Formula & Symmetry & Theory & Magnetic moment [μB/formula unit] \\
\hline
monoclinic Tl$_3$Al$_{13}$S$_{21}$ & Cm & DFT-HSE06 & 0.00 \\